First-principles data

| compound | symmetry | system | theory | result | observed |
|---|---|---|---|---|---|
| Mo2AsB | P-6m2 | - | PBE | mean density of states in a window of roughly ±0.2 eV centred on EF 0.377 states/eV per atom; mean Fermi velocity ⟨vF⟩ 4.350 10⁵ m/s | - |
| TaRhCo2 | P4/mmm | - | SevenNet-l3i5 (machine-learned potential) | min. optical phonon freq. at Γ (imag. as negative) 63.19 cm-1 | - |
| PdPb2 | I4/mcm | (312) surface | r2SCAN+rVV10 | workfunction 4.1 eV | - |
| chalcopyrite magnesium germanium phosphide | - | - | HSE06 | computed smallest valence-to-conduction band separation at the same k-point 2.10 eV | MgGeP2 (sphalerite, F-43m): band gap 2.0 eV |
| NaCa2SiN3 | C2/m | - | r2SCAN | electronic contribution to the dielectric constant from r2SCAN 4.63 | - |
| BaAl2SiS6 | P1 | - | r2SCAN+rVV10 | volumetric mass density 3.02 g/cm^3; energy relative to competing phases -13 meV/atom; cohesive energy 4.75 eV atom⁻¹ | - |
| K3AuO2 | Ibam | - | r2SCAN+rVV10 | formation energy per atom -1.1 eV atom⁻¹ | - |
| 10-nm TiN containing (Si, S) co-doped Σ5(210) grain boundaries | - | - | PBE with saddles | log10 lifetime (h) 9.81; activation energy for copper migration 1.21 eV | - |
| HfV2 | P6_3/mmc | - | PBE | magnetic moment 0.0 Bohr magnetons per atom | - |
| Al7Si2N9 | Pnma | - | r2SCAN | magnetic moment 0.0 Bohr magnetons per atom | - |
| ZnMo2S7 | P-42_1m | - | r2SCAN+rVV10 | computed energy band gap 1.4 eV | - |
| CaCuSe2 | P4/mmm | - | LDA | min. optical phonon freq. at Γ (imag. as negative) -65.61 cm-1 | - |
| zinc blende boron phosphide | F-43m | - | GFN1-xTB (tight binding) | electron effective mass 0.52 m_0 | electron mass 0.67 m_e (zincblende, 300 K) |
| Sn4Ge3Si3 | Imm2 | uniaxial strain ∥ [001]: -0.75% | PBE | cell volume per atom 27 Å³/atom | - |
| SrAg2 (110) surface | Imma | film 4.1 angstroms in thickness | PBE | specific surface energy 0.7 J m⁻² | - |
| half-Heusler LuPtSb | F-43m | - | PET-OMAD-S (machine-learned potential) | Voigt–Reuss–Hill shear modulus 48.64 GPa; E_VRH 125.8 GPa; C11 168.1 GPa; C12 68.40 GPa; C44 47.86 GPa; polycrystalline Poisson's ratio ν (Hill average) 0.294 | - |